Simulation summary

DFT (r2SCAN) run on KGdPdO₃ [C2/m] finished: net spin moment = 0.00 μB per atom
r²SCAN+rVV10 run on RaPuCl₆ [R3̄] finished: saturation magnetization = 0.18 T
mBEEF run on LaInTe₂ [Amm2] (remark: doubtful: the gap is so narrow that the bands may be crossed or inverted) finished: calculated band gap = 0.13 eV
DFT (r2SCAN) run on Cu₃Au₆Zn₂ [P1̄] finished: mean atomic volume = 15.3 Å3/atom
r²SCAN+rVV10 run on Y₃Bi₂Se [P3̄m1] finished: lightness (L*) = 69, CIE 1976 a* coordinate = -2, b* = 1, CIE 1976 a,b chroma = 2
r²SCAN+rVV10 run on AlGeS [R-3m] finished: calculated direct band gap deformation potential ∂E_g,dir/∂ln V = -2.10 eV, modulus of hydrostatic compression = 35.6 GPa
BLYP run on La₂PdHgSb₂O₂ [P4̄m2] (remark: doubtful: it includes the strain energy of another functional's geometry) finished: E_form = -1.84 eV per atom
hybrid DFT (HSE06) run on KPuF₄ [P4/mmm] finished: calculated band gap = 3.63 eV